Calculated properties

Calculations on RbNi3AlO8 [#8] with r2SCAN+rVV10 yield a B0 of 175 GPa.
Calculations on tetragonal CsAuI3 perovskite [#139] with GGA-PBEsol yield a B0 of 15 GPa.
With DFT-LDA, we obtain for wurtzite HgTe a B0 of 47 GPa. As measured, HgTe (zincblende, F-43m) has a bulk modulus of 42.3 GPa.
Calculations on Zr4CN3 [#221] with GGA-PBEsol yield a B0 of 262 GPa.
With DFT-LDA, we obtain for BaH2 [#225] a B0 of 33 GPa.
With r²SCAN, we obtain for UOs2Si2 [#139] a B0 of 189 GPa.
With GGA-PBEsol, we obtain for 2H-SiC [P63mc] (-1% biaxial strain in the (10-10) plane) a B0 of 236 GPa. As measured, unstrained SiC (phase not stated) has a bulk modulus of 220 GPa (approximate).
Calculations on ThIr2Be2 [I4/mmm] (no spin) with r²SCAN yield a B0 of 148 GPa.
With r²SCAN, we obtain for Cs2TeF6 [#225] a B0 of 14 GPa.
Calculations on Ge2SiC [#115] (-3% strain applied along the [001] axis) with GGA-PBEsol yield a B0 of 118 GPa.
With GGA-PBE, we obtain for Ga2Al2SiO8 [C2/m] a B0 of 173 GPa.
Calculations on Ta3Os2C3 [#139] (ISPIN = 1) with r²SCAN yield a B0 of 341 GPa.
Calculations on Sc3ReC4 [#71] with r²SCAN yield a B0 of 202 GPa.
With PBE+D3(BJ), we obtain for Janus SnSSe [#156] a B0 of 36 GPa.
With GGA-PBEsol, we obtain for β-tin Ge [I41/amd] a B0 of 80 GPa. Measurements on Ge (Fd-3m) find a bulk modulus of 77.2 GPa.
With r²SCAN, we obtain for HgZrTeO6 [P312] a B0 of 114 GPa.